Computed values

We ran r²SCAN on CrVO4-type TlPO4 and found that its Pugh ratio (K/G) is 2.05, its longitudinal sound velocity vL is 4.42 km s⁻¹, its transverse sound velocity is 2.40 km s⁻¹, its average sound velocity is 2.68 km s⁻¹, its characteristic Debye temperature Θ is 338 K and its minimum lattice thermal conductivity κ_min is 0.92 W m⁻¹ K⁻¹.
We ran r²SCAN on LaPt6Ge3Si [P-6m2] (remark: metallic, and in good metals electrons carry most of the heat) and found that its Pugh ratio (K/G) is 4.78, its longitudinal sound velocity vL is 4.11 km s⁻¹, its transverse sound velocity is 1.66 km s⁻¹, its average sound velocity is 1.88 km s⁻¹, its characteristic Debye temperature Θ is 219 K and its minimum lattice thermal conductivity κ_min is 0.63 W m⁻¹ K⁻¹.
When Al3BC3 [P63cm] is calculated with r²SCAN, the Pugh ratio (K/G) is 2.38, the longitudinal sound velocity vL is 9.65 km s⁻¹, the transverse sound velocity is 5.01 km s⁻¹, the average sound velocity is 5.60 km s⁻¹, the characteristic Debye temperature Θ is 742 K and the minimum lattice thermal conductivity κ_min is 2.2 W m⁻¹ K⁻¹.
When triclinic C8H10N4NiO6S2 [P-1] is calculated with r2SCAN+rVV10, the Pugh ratio (K/G) is 2.23, the longitudinal sound velocity vL is 5.07 km s⁻¹, the transverse sound velocity is 2.69 km s⁻¹, the average sound velocity is 3.00 km s⁻¹, the characteristic Debye temperature Θ is 421 K and the minimum lattice thermal conductivity κ_min is 1.3 W m⁻¹ K⁻¹.
We ran r²SCAN on orthorhombic BaCuV2O7 [Pnma] and found that its Pugh ratio (K/G) is 2.36, its longitudinal sound velocity vL is 5.40 km s⁻¹, its transverse sound velocity is 2.81 km s⁻¹, its average sound velocity is 3.15 km s⁻¹, its characteristic Debye temperature Θ is 388 K and its minimum lattice thermal conductivity κ_min is 1.1 W m⁻¹ K⁻¹.
We ran r²SCAN on tetragonal Nb5Ru10ZnB4 [P4/m] (remark: metallic, and in good metals electrons carry most of the heat) and found that its Pugh ratio (K/G) is 1.91, its longitudinal sound velocity vL is 6.83 km s⁻¹, its transverse sound velocity is 3.79 km s⁻¹, its average sound velocity is 4.22 km s⁻¹, its characteristic Debye temperature Θ is 535 K and its minimum lattice thermal conductivity κ_min is 1.4 W m⁻¹ K⁻¹.
We ran r2SCAN+rVV10 on triclinic Na3BiO(OH)4·2H2O [P-1] and found that its Pugh ratio (K/G) is 2.18, its longitudinal sound velocity vL is 3.88 km s⁻¹, its transverse sound velocity is 2.07 km s⁻¹, its average sound velocity is 2.32 km s⁻¹, its characteristic Debye temperature Θ is 326 K and its minimum lattice thermal conductivity κ_min is 1.0 W m⁻¹ K⁻¹.
We ran r²SCAN on rhombohedral ZrAu4Ga2 [R-3m] (remark: metallic, and in good metals electrons carry most of the heat) and found that its Pugh ratio (K/G) is 4.45, its longitudinal sound velocity vL is 3.45 km s⁻¹, its transverse sound velocity is 1.43 km s⁻¹, its average sound velocity is 1.62 km s⁻¹, its characteristic Debye temperature Θ is 183 K and its minimum lattice thermal conductivity κ_min is 0.50 W m⁻¹ K⁻¹.
We ran r2SCAN+rVV10 on BaSr2In2As4 [C2/m] and found that its Pugh ratio (K/G) is 1.82, its longitudinal sound velocity vL is 3.64 km s⁻¹, its transverse sound velocity is 2.05 km s⁻¹, its average sound velocity is 2.28 km s⁻¹, its characteristic Debye temperature Θ is 221 K and its minimum lattice thermal conductivity κ_min is 0.46 W m⁻¹ K⁻¹.
When monoclinic TiNbTe4 [P2/m] is calculated with r2SCAN+rVV10 (remark: metallic, and in good metals electrons carry most of the heat), the Pugh ratio (K/G) is 1.44, the longitudinal sound velocity vL is 3.09 km s⁻¹, the transverse sound velocity is 1.86 km s⁻¹, the average sound velocity is 2.05 km s⁻¹, the characteristic Debye temperature Θ is 203 K and the minimum lattice thermal conductivity κ_min is 0.42 W m⁻¹ K⁻¹.
We ran r²SCAN on orthorhombic Sr2NiCuGe4 [Amm2] (remark: metallic, and in good metals electrons carry most of the heat) and found that its Pugh ratio (K/G) is 1.71, its longitudinal sound velocity vL is 4.60 km s⁻¹, its transverse sound velocity is 2.64 km s⁻¹, its average sound velocity is 2.93 km s⁻¹, its characteristic Debye temperature Θ is 320 K and its minimum lattice thermal conductivity κ_min is 0.74 W m⁻¹ K⁻¹.
When hexagonal ScAgGe [P-62m] is calculated with r²SCAN (remark: metallic, and in good metals electrons carry most of the heat), the Pugh ratio (K/G) is 1.71, the longitudinal sound velocity vL is 5.19 km s⁻¹, the transverse sound velocity is 2.97 km s⁻¹, the average sound velocity is 3.30 km s⁻¹, the characteristic Debye temperature Θ is 373 K and the minimum lattice thermal conductivity κ_min is 0.89 W m⁻¹ K⁻¹.